Calculated properties

## N2 Sc7 Sn3 (I4/mmm, No. 139)
r2SCAN results
average Sc Bader charge: 1.49 e
average Sn Bader charge: -2.12 e
average N Bader charge: -2.05 e

## Co1 La3 (Cmcm, No. 63)
r2SCAN results
average La Bader charge: 0.53 e
average Co Bader charge: -1.60 e

## Au1 Ba4 Cu1 (P2$_{1}$/c, No. 14)
r2SCAN results
average Ba Bader charge: 0.88 e
average Cu Bader charge: -1.66 e
average Au Bader charge: -1.85 e

## Ti2PdPtCu2Al2 (P-4m2)
r2SCAN results
average Ti Bader charge: 1.47 e
average Pd Bader charge: -2.05 e
average Pt Bader charge: -2.62 e
average Cu Bader charge: -0.70 e
average Al Bader charge: 1.57 e